DFT results

At the PBE level, hexagonal Ti₃Ni₃GaSi₂ (space group P6̄2m) shows a net magnetic moment of 0.00 μB/formula unit.
At the r²SCAN+U level, tetragonal BiNiSbO₆ (space group P4₂nm) shows a net magnetic moment of 0.00 μB/formula unit.
At the WC level, BaVZnF6 (space group P312) (remark: another spin order may be lower) shows a net magnetic moment of 3.00 μB/formula unit.
According to r²SCAN+rVV10, orthorhombic CsPbPS₄ (space group Pnma) has a net magnetic moment of 0.00 μB/formula unit.
According to r2SCAN, trigonal NaLuTe₂ (space group P3̄m1) has a net magnetic moment of 0.00 μB/formula unit.
According to r²SCAN+U, monoclinic Zn₂Ni₂O₅ (space group Cm) (remark: the magnetic order is undecided) has a net magnetic moment of 2.00 μB/formula unit.
According to r²SCAN+U, delafossite AgCrO2 (space group R-3m) has a net magnetic moment of 0.00 μB/formula unit.
At the r2SCAN level, hexagonal Mg₅Au₂ (space group P6₃/mmc) shows a net magnetic moment of 0.00 μB/formula unit.
At the r²SCAN+rVV10 level, hexagonal cobalt monoselenide (space group P6₃mc) shows a net magnetic moment of 0.00 μB/formula unit.
At the HSE06 level, InGa2N3 (space group Cmc21) shows a net magnetic moment of 0.00 μB/formula unit.
According to r²SCANh, tetragonal Cs₃IO₅ (space group P4/nmm) has a net magnetic moment of 0.00 μB/formula unit.
According to r2SCAN, orthorhombic CuAuSe (space group Pnma) has a net magnetic moment of 0.00 μB/formula unit.